Simulation summary

At the GGA-PBE level, Pb2SbTaO6 (Fm-3m, no. 225) shows a unit cell volume (Z = 4) of 611.4 Å³.
According to r²SCAN, TaNaCs2O4 (P2_1/m, no. 11) has a conventional cell volume (16 atoms) of 334.6 Å³.
According to GGA-PBE, Al2PAs (R3m) has a unit-cell volume (hexagonal axes, 12 atoms) of 266.6 Å³.
According to r²SCAN, Hg4Zn4TeSSe6 (Pm, no. 6) has a cell volume of 420.1 Å³ and a number of formula units Z of 1.